Calculated properties

r2SCAN+rVV10 predicts that Al1 Ga1 O3 in Pna2_1 has a unit cell volume (40 atoms) of 382.0 Å³ and a volume per atom of 9.550 Å³. r²SCAN predicts that F4 Li2 Mg1 in P4_122 has a volume of the conventional unit cell (Z = 4) of 279.7 Å³. r2SCAN+U gives Li2UF6 in P31m a unit cell volume (9 atoms) of 99.18 Å³. GGA-PBEsol gives C1 Ta1 in P3m1 a conventional cell volume of 274.5 Å³ and a number of formula units Z of 10. r²SCAN predicts that Au1 In3 Ti4 in P4/mmm has a conventional cell volume of 147.1 Å³, a number of atoms in the cell of 8 and a volume per atom of 18.38 Å³. r²SCAN gives As1 Ca2 Rh3 in R-3m a unit cell volume (hexagonal axes) of 315.0 Å³ and a number of atoms in the cell of 18. r²SCAN predicts that wurtz-kesterite Cu2ZnGeO4 has a unit-cell volume of 188.2 Å³, a number of formula units Z of 2 and a volume per atom of 11.76 Å³. GGA-PBEsol predicts that Pb4 Se3 Te1 in C2/m has a volume of the conventional unit cell of 473.6 Å³, a number of formula units Z of 2 and a volume per atom of 29.60 Å³.